tetragonal CeKO$_{4}$Ti in P4/nmm was studied in r2SCAN+U, where its total magnetic moment equals 1.00 μB/formula unit.
monoclinic Cu$_{2}$S$_{3}$ in C2 was studied in r2SCAN+rVV10, where its net magnetic moment equals 0.00 μB per formula unit.
layered alpha-AlLiO$_{2}$ was studied in r2SCAN+rVV10, where its total spin moment equals 0.00 μB/formula unit.
Within HISS, cubic Cu$_{7}$Fe in Fm$\bar{3}$m (remark: not the ground state) is found to have a total magnetic moment of 3.35 μB/formula unit.
Within r2SCAN+U, MnAlF5 in Cmcm is found to have a magnetic moment per formula unit of 0.00 μB.
Within r2SCAN+rVV10, orthorhombic Eu$_{3}$PbSe$_{4}$ in Pmmm (remark: the magnetic order is undecided) is found to have a net moment per formula unit of 21.00 μB.
cubic FeMnNi$_{6}$ in Fm$\bar{3}$m was studied in r2SCAN, where its magnetic moment equals 10.77 μB/formula unit.
Within r2SCAN, hexagonal Co$_{3}$Sn$_{6}$V$_{3}$Y in P6mm (remark: the magnetic order is undecided) is found to have a magnetic moment of 0.00 μB/formula unit.
hexagonal GeLa$_{3}$LiS$_{7}$ in P6$_{3}$ was studied in r2SCAN+rVV10, where its net magnetic moment equals 0.00 μB/formula unit.
Within r2SCAN+rVV10, hexagonal BiNaPb in P$\bar{6}$m2 is found to have a total spin moment per formula unit of 0.00 μB.
Within PBEsol, Sc2SiSb in Cmcm is found to have a magnetic moment of 0.00 μB/formula unit.
tetragonal AuCsF$_{3}$ in I4/mmm was studied in r2SCAN+rVV10, where its net moment equals 0.00 μB/formula unit.
Ni2FeO3 in Immm was studied in r2SCAN, where its magnetic moment equals 0.00 μB per formula unit.
Within rVV10, cubic CoMnNiPb in F$\bar{4}$3m (remark: another spin order may be lower) is found to have a net moment per formula unit of 5.22 μB.
Zr6MnTe2 in P-62m was studied in r2SCAN, where its net magnetic moment equals 2.31 μB/formula unit.
Sr2CoAu2O6 in I4/mmm was studied in PBE+U, where its magnetic moment equals 0.00 μB per formula unit.
Within MS2, rhombohedral Cl$_{6}$In$_{2}$MnPb in R$\bar{3}$ (remark: another spin order may be lower) is found to have a net magnetic moment of 5.0 μB per formula unit.
cubic Co$_{5}$N$_{8}$ in F$\bar{4}$3m was studied in PBEsol (remark: another spin order may be lower), where its magnetic moment equals 1.12 μB/formula unit.
monoclinic Ni$_{5}$Sb$_{2}$ in C2/m was studied in r2SCAN, where its net magnetic moment equals 0.00 μB per formula unit.
Within r2SCAN+rVV10, monoclinic LiNa$_{3}$O$_{6}$Si$_{2}$ in P2$_{1}$ is found to have a net moment per formula unit of 0.00 μB.
Within r2SCAN+rVV10, orthorhombic Hf$_{2}$O$_{3}$Se in Pnma is found to have a magnetic moment of 0.00 μB/formula unit.
orthorhombic CF$_{4}$N$_{2}$Sr$_{3}$ in Cmmm was studied in r2SCAN, where its net magnetic moment equals 0.00 μB/formula unit.
Within r2SCAN+rVV10, triclinic O$_{7}$ScVW in P$\bar{1}$ is found to have a total magnetic moment of 0.00 μB per formula unit.
Within r2SCAN+rVV10, cubic BaCl2 in Fm-3m is found to have a magnetic moment per formula unit of 0.00 μB.